| formula | symmetry | method | result |
|---|---|---|---|
| TaRh$_2$ | Immm | PET-OMat-S (machine-learned potential) | unit cell volume 92.29 Å³; number of atoms in the cell 6 |
| SnS$_2$ | I-42d | MACE-MPA-0+D3(BJ) (machine-learned potential) | unit cell volume 314.2 Å³; number of formula units Z 4 |